| Formula | Space group | Theory | Maximum spin moment within an atomic sphere [Bohr magnetons] | Energy difference E_non-AM − E_AM between the most stable non-altermagnetic and altermagnetic orders [meV per magnetic atom] |
|---|---|---|---|---|
| CuPtO2 | Pmna | r²SCAN+U | 0.64 | -5.3 |